magnesium copper zinc silicide (Mg3Cu2ZnSi2) [P3m1], in the unit cell of Mg3Ir2ZnSi2 | r²SCAN | ⟨d_NN⟩: 2.551 Å | mean distance between the copper site and the 3 closest atoms: 2.405 Å